First-principles data

| compound | space group | case | theory | remark | result | expt. |
|---|---|---|---|---|---|---|
| cubic dimagnesium silicide | Fm3̄m, #225 | - | PBEsol | - | lowest ω_opt(Γ) (< 0 if imaginary) 260.8 cm-1; lattice thermal conductivity at room temperature, averaged over x, y and z 11.06 W m-1 K-1; mean κ_lat of the monoisotopic crystal at room temperature 11.76 W m-1 K-1 | thermal conductivity = 7.78 W/(m K) (300 K) |
| hexagonal La₆AuSn₂ | P6̄2m, #189 | - | r²SCAN | - | mean atomic volume 33.1 Å3/atom | - |
| LiCuPtO4 | Imma | - | r²SCAN+U | - | DOS at E_F 0.38 per eV per atom | - |
| NaBa3TaO6 | R-3c | F on O's site, in the growth that favours it most | r²SCAN with HSE06 band edges | further charges may be stable | defect formation energy at the valence band maximum (q = +1) -3.23 eV; defect formation energy at the valence band maximum (q = 0) 1.35 eV | - |
| monoclinic RbSnICl₂ | P2₁/m, #11 | - | r²SCAN+rVV10 shifted to the HSE06 gap | - | calculated absorption onset relative to the band gap 0.16 eV; direct-transition absorption onset at α = 10 × 10⁴ cm⁻¹ 2.95 eV; absorption coefficient at 589 nm from direct transitions 0.00 per μm; photovoltaic efficiency limit of a 0.5 μm film from direct optical transitions 6.4 % | - |
| tetragonal Pt₅CuAg₂ | I4/mmm, #139 | - | r²SCAN | - | Re(ε) at 633 nm -17; absorptive part ε_2 of the complex permittivity for 633 nm light 22 | - |
| Rb2ScPaSe4 | P2/m | - | r²SCAN+rVV10 | - | 4p orbital population per Se atom (occupied states) 4.8; centre of gravity of the occupied Se 4p states with respect to the Fermi energy -3.78 eV | - |
| trigonal TiSi₂C₃ | P3m1, #156 | - | RPA@r²SCAN | - | enthalpy of formation -0.17 eV/atom | - |
| HfTiS2Se2 | P3m1 | - | r²SCAN-L | - | calculated lowest direct band-gap energy E_dir 0.357 eV | - |
| monoclinic CaAl₂TiO₆ | C2/c, #15 | - | r²SCAN | has imaginary modes; without LO-TO splitting | highest optical phonon frequency at Γ 857 cm-1 | - |
| FePt4Co4 | I4/mmm | - | PET-OMat-S (machine-learned potential) | - | mean atomic volume 13.2 Å3/atom | - |
| AgTi4(PO4)6 | P-1 | - | r²SCAN | - | magnetization 0.026 T | - |
| trigonal Y₂FeGaO₆ | P31m, #157 | - | r²SCAN | - | maximum atomic magnetic moment μ_max 3.71 Bohr magnetons; magnetization 0.00 T; ferromagnetic stabilization energy relative to the lowest competing magnetic order -206 meV per magnetic atom | - |
| Ti4NiIr | P4/mmm | - | r²SCAN | - | average QTAIM charge of Ni -1.43 e; average QTAIM charge of Ir -1.79 e | - |
| ZnSnSb₂(110)/GaSb(110) interface | - | - | HSE06 | not checked against measurements | ΔE_v (ZnSnSb₂ relative to GaSb) 0.07 eV; ΔE_c (ZnSnSb₂ relative to GaSb) -0.22 eV | - |
| AlₓGa₁₋ₓN (x = 0.375)/GaN heterojunction on GaN(0001) | - | - | HSE06 + spin-orbit coupling | this method failed a lab check: barrier for holes | ΔE_v (Al₀.₃₇₅Ga₀.₆₂₅N relative to GaN) -0.236 eV | - |
| tetragonal TbRu₂B₂ | I4/mmm, #139 | -1% [110] uniaxial strain | PBEsol+SOC | - | total magnetic moment per atom 1.21 μB per atom | - |
| orthorhombic GaSCl | Pmn2₁, #31 | - | r²SCAN+rVV10 | - | max. phonon frequency 431 cm-1; ω_LO,max at Γ 431 cm-1; ⟨ω_ph⟩ 213 cm-1; Debye characteristic temperature from the first moment of the phonon spectrum 408 K; width of the widest forbidden frequency range between phonon bands 67 cm-1; zero-point energy 39.6 meV/atom | - |
| orthorhombic SrO₄Br₂ | Ccce, #68 | - | r²SCAN+D3(BJ) | - | mean atomic volume 16.9 Å3/atom | - |
| film of Fe₃O₄(111) on Ag₃Sn(100) | - | - | r²SCAN+rVV10 | - | ideal work of separation 1.34 J m⁻²; minimum interfacial distance 2.70 angstrom; ΔΦ (Fe₃O₄ relative to Ag₃Sn) -0.95 eV | - |
| tetragonal Er₁₁In₆Si₄ | I4/mmm, #139 | - | r²SCAN | - | PDOS(E_F) of erbium 5d orbitals per eV per atom of Er 0.51; PDOS(E_F) of indium 5s orbitals per eV per atom of In 0.024; PDOS(E_F) of indium 5p orbitals per eV per atom of In 0.42; PDOS(E_F) of silicon 3p orbitals per eV per atom of Si 0.13 | - |
| Lu2Mo3O12 | Pbcn | self-trapped hole | r²SCAN | - | trapping energy E_trap 0.65 eV; level energy relative to the VBM (E − E_VBM) 1.59 eV; structural distortion energy ΔE_dist 0.94 eV; hopping activation energy E_a 0.24 eV | - |
| D8m pentatungsten trisilicide(100) surface | - | W termination above Si | r²SCAN | - | out-of-plane displacement of outer tungsten atoms (positive away from the slab centre) -0.37 angstrom | - |
| zinc-blende aluminium arsenide | F4̄3m, #216 | - | r²SCAN | - | rigidity modulus 45 GPa; Young's modulus 113 GPa | shear modulus = 44 GPa, Young's modulus = 116 GPa |